Simulation summary

LaEuIr$_2$B$_2$N$_2$ in P4mm, tetragonal / DFT (r2SCAN) / unscreened plasma energy of free electrons 3.47 eV / least unscreened plasma energy over polarisations 1.86 eV / lowest plasmon 15.07 eV / sunlight absorbed by an opaque piece 53 % / daylight through a 10 nm film 38 % / width of hyperbolic range 0.00 eV
Fe2WGa in Fm-3m / DFT (r2SCAN) / unscreened plasma energy of free electrons 4.01 eV / lowest plasmon 21.34 eV / sunlight absorbed by an opaque piece 44 % / daylight through a 10 nm film 20 % / mean interband ε2 from 800 to 2500 nm 29
Ca$_2$Rh$_2$Al$_3$ in C2/m, monoclinic / DFT (r2SCAN) / unscreened plasma energy of free electrons 3.96 eV / least unscreened plasma energy over polarisations 2.89 eV / lowest plasmon 14.29 eV / plasmonic quality −ε1/ε2 at 633 nm 0.36 / sunlight absorbed by an opaque piece 42 % / daylight through a 10 nm film 39 %
La$_2$NiTe in R$\bar{3}$m, rhombohedral / r²SCAN+rVV10 / unscreened plasma energy of free electrons 2.12 eV / least unscreened plasma energy over polarisations 1.47 eV / lowest plasmon 13.26 eV / sunlight absorbed by an opaque piece 57 % / daylight through a 10 nm film 34 % / width of hyperbolic range 0.00 eV